First-principles data

HoKRb2F6 in No. 225, n-type carriers by HSE06 => thermoelectric power (TEP) at 600 K with doping of 1e+18 per cubic centimetre -501 uV/K, thermoelectric power (TEP) at 600 K with doping of 1e+19 per cubic centimetre -305 uV/K, thermoelectric power (TEP) at 600 K with doping of 1e+20 per cubic centimetre -129 uV/K
h-BN in P63/mmc, electrons by HSE06 + spin-orbit coupling => thermoelectric power (TEP) at 600 K with doping of 1e+18 per cubic centimetre -690 uV/K, thermoelectric power (TEP) at 600 K with doping of 1e+19 per cubic centimetre -491 uV/K, thermoelectric power (TEP) at 600 K with doping of 1e+20 per cubic centimetre -296 uV/K, thermoelectric power (TEP) at 600 K with doping of 1e+21 per cubic centimetre -121 uV/K